Calculated properties

## MnZnO2 in P3m1, #156
MACE-MPA-0 (machine-learned potential) results
remark: not the ground state
unit cell volume: 105.9 Å³
number of atoms in the cell: 8

## Ag3TeS3 in P2_1/m, #11
GGA-PBEsol results
cell volume (Z = 2): 308.1 Å³

## Ga5P2As3 in I-4m2
GGA-PBEsol results
unit cell volume (20 atoms): 431.9 Å³

## NiBi2PbO6 in R3, #146
GGA-PBEsol results
unit-cell volume (hexagonal axes): 408.3 Å³
number of atoms in the cell: 30

## Ga2AlAsSb2 in P3m1, #156
GGA-PBEsol results
conventional cell volume: 161.2 Å³
number of formula units Z: 1

## Rh3Pt2 in R-3m, #166
GGA-PBEsol results
unit-cell volume (hexagonal axes): 211.9 Å³
number of formula units Z: 3

## AlFe3Co2Ni2 in I4mm, #107
EAM (force field) results
unit cell volume (Z = 2): 189.7 Å³

## Pt2Si3 in P6_3/mmc, #194
GGA-PBEsol results
unit-cell volume: 158.0 Å³
number of formula units Z: 2

## LiTmNiSn in F-43m, #216
MS0 results
unit cell volume (16 atoms): 266.5 Å³

## KNdTe4 in P4/nbm
r2SCAN+rVV10 results
unit cell volume (Z = 2): 416.0 Å³

## PaAu2Tl in Fm-3m, #225
r2SCAN meta-GGA results
unit cell volume: 350.7 Å³
number of atoms in the cell: 16

## NiMn2VO6 in P1
r2SCAN+rVV10 results
unit cell volume (Z = 1): 96.50 Å³